At the r²SCAN+rVV10 level, the potassium protactinium plutonium telluride K4PaPu3Te8 in R-3m shows a magnetic moment of 17.00 μB/formula unit. According to HSE06 hybrid DFT, H3 Rb3 S2 Si1 in I4cm has a magnetic moment of 0.00 μB per formula unit. According to r2SCAN meta-GGA, intermetallic Fe3Zn4 in P6_3/m has a total magnetic moment per formula unit of 7.80 μB. According to r²SCAN+rVV10, C1 Na2 S3 in C2/c has a net magnetic moment of 0.00 μB per formula unit. According to r2SCAN meta-GGA, intermetallic Nb5Fe3 in Cmmm has a total spin moment of 3.75 μB per formula unit. At the HSE06+D3 level, LiSnI3 in Cmc21 shows a M_tot of 0.00 μB per formula unit. According to r2SCAN meta-GGA, intermetallic Cu5In3 in Pmm2 has a M_tot of 0.00 μB per formula unit. According to r²SCAN+rVV10, the zinc cobalt manganese sulfide ZnCo2Mn2S5 in P3m1 has a total magnetic moment per formula unit of 0.00 μB. According to OFR2, intermetallic FePt2Ni2 in C2/m (remark: another spin order may be lower) has a net moment m per formula unit of 4.55 μB. At the v2-sregTM level, CuF in I4/mmm shows a magnetic moment of 0.10 μB per formula unit. At the r2SCAN meta-GGA level, the barium iron hafnium oxide BaFe2HfO6 in P4/mmm (remark: another spin order may be lower) shows a magnetic moment per formula unit of 7.96 μB. According to r²SCAN+rVV10, KHF2 in Pnnm has a magnetic moment of 0.00 μB per formula unit.